Calculated properties

r2SCAN + spin-orbit coupling predicts that LuTa3O9 (P21/m, #11) has a valence spin splitting of 0.00 meV, a valence spin splitting coefficient α of 0.00 eV Å, a conduction spin splitting of 0.00 meV and a conduction spin splitting coefficient α of 0.00 eV Å.
r2SCAN + spin-orbit coupling predicts that C17H16N2O (P1) has a valence spin splitting of 0.00 meV and a conduction spin splitting of 0.00 meV.
r2SCAN + spin-orbit coupling gives Y2Te3 (P21/m) a valence spin splitting of 0.00 meV, a valence spin splitting coefficient α of 0.00 eV Å, a conduction spin splitting of 0.00 meV and a conduction spin splitting coefficient α of 0.00 eV Å.
r2SCAN + spin-orbit coupling predicts that Cd(BF4)F (C2/c, #15) has a valence spin splitting of 0.00 meV, a valence spin splitting coefficient α of 0.00 eV Å, a conduction spin splitting of 0.00 meV and a conduction spin splitting coefficient α of 0.00 eV Å.
r2SCAN + spin-orbit coupling gives K2CdGeTe4 (I-42m, #121) a valence spin splitting of 0.00 meV, a conduction spin splitting of 3 meV and a conduction spin splitting coefficient α of 0.13 eV Å.
r2SCAN + spin-orbit coupling gives Li2SbAsS4 (Imma, #74) a valence spin splitting of 0.00 meV, a valence spin splitting coefficient α of 0.00 eV Å, a conduction spin splitting of 0.00 meV and a conduction spin splitting coefficient α of 0.00 eV Å.
r2SCAN + spin-orbit coupling gives Cu3VO4 (I-42m) a valence spin splitting of 12 meV and a conduction spin splitting of 0.00 meV.
r2SCAN + spin-orbit coupling predicts that Cs2PoS2 (Cmc21, #36) has a valence spin splitting of 4 meV and a conduction spin splitting of 91 meV.
r2SCAN + spin-orbit coupling gives CaMg3(CO3)4 (R32) a valence spin splitting of 0.00 meV and a conduction spin splitting of 0.00 meV.
r2SCAN + spin-orbit coupling gives La2Ce2O5Se2 (I4/mmm, #139) a valence spin splitting of 0.00 meV, a valence spin splitting coefficient α of 0.00 eV Å, a conduction spin splitting of 0.00 meV and a conduction spin splitting coefficient α of 0.00 eV Å.
r2SCAN + spin-orbit coupling predicts that Rb3Cd2Cl4F3 (Imm2, #44) has a valence spin splitting of 2 meV and a conduction spin splitting of 0.00 meV.
r2SCAN + spin-orbit coupling predicts that CsK2LaCl6 (R3, #146) has a valence spin splitting of 20 meV and a conduction spin splitting of 5 meV.
r2SCAN + spin-orbit coupling predicts that Cs2YbFe(CN)6 (Fm-3m, #225) has a valence spin splitting of 0.00 meV, a valence spin splitting coefficient α of 0.00 eV Å, a conduction split off energy of 0.061 eV, a conduction spin splitting of 0.00 meV and a conduction spin splitting coefficient α of 0.00 eV Å.
r2SCAN + spin-orbit coupling gives TlMgPO4·6H2O (Pmn21) a valence spin splitting of 2 meV and a conduction spin splitting of 0.00 meV.
r2SCAN + spin-orbit coupling predicts that Lu3AgO6 (P-1, #2) has a valence spin splitting of 0.00 meV, a valence spin splitting coefficient α of 0.00 eV Å, a conduction spin splitting of 0.00 meV and a conduction spin splitting coefficient α of 0.00 eV Å.
r2SCAN + spin-orbit coupling predicts that PH2F3 (Cmc21, #36) has a valence spin splitting of 0.00 meV and a conduction spin splitting of 0.00 meV.
r2SCAN + spin-orbit coupling gives RbNa2SbBr6 (R3, #146) a valence spin splitting of 67 meV, a conduction split off energy of 0.48 eV and a conduction spin splitting of 110 meV.
r2SCAN + spin-orbit coupling gives Fr2NaSb (P63/mmc, #194) a valence spin splitting of 0.00 meV, a valence spin splitting coefficient α of 0.00 eV Å, a conduction spin splitting of 0.00 meV and a conduction spin splitting coefficient α of 0.00 eV Å.
r2SCAN + spin-orbit coupling gives Sr2AuP (P21/m, #11) a valence spin splitting of 0.00 meV, a valence spin splitting coefficient α of 0.00 eV Å, a conduction spin splitting of 0.00 meV and a conduction spin splitting coefficient α of 0.00 eV Å.
r2SCAN + spin-orbit coupling predicts that lanthanum silver oxysulfide (P4/nmm, #129) has a valence spin splitting of 0.00 meV, a valence spin splitting coefficient α of 0.00 eV Å, a conduction spin splitting of 0.00 meV and a conduction spin splitting coefficient α of 0.00 eV Å.
r2SCAN + spin-orbit coupling predicts that C7H7NO5S (P-1) has a valence spin splitting of 0.00 meV, a valence spin splitting coefficient α of 0.00 eV Å, a conduction spin splitting of 0.00 meV and a conduction spin splitting coefficient α of 0.00 eV Å.
r2SCAN + spin-orbit coupling gives ReClF3 (P-1, #2) a valence spin splitting of 0.00 meV, a valence spin splitting coefficient α of 0.00 eV Å, a conduction spin splitting of 0.00 meV and a conduction spin splitting coefficient α of 0.00 eV Å.
r2SCAN + spin-orbit coupling gives Y(SeO3)Br (Pnma, #62) a valence spin splitting of 0.00 meV, a valence spin splitting coefficient α of 0.00 eV Å, a conduction spin splitting of 0.00 meV and a conduction spin splitting coefficient α of 0.00 eV Å.
r2SCAN + spin-orbit coupling predicts that Cs3Rb3CdBr8 (R-3m, #166) has a valence spin splitting of 0.00 meV, a valence spin splitting coefficient α of 0.00 eV Å, a conduction spin splitting of 0.00 meV and a conduction spin splitting coefficient α of 0.00 eV Å.